- Hf5ScS8 (space group Cm): r²SCAN total spin moment per formula unit 0.00 μB
- manganese aluminum oxide spinel (space group Fd-3m): PBEsol net magnetic moment 0.00 μB per formula unit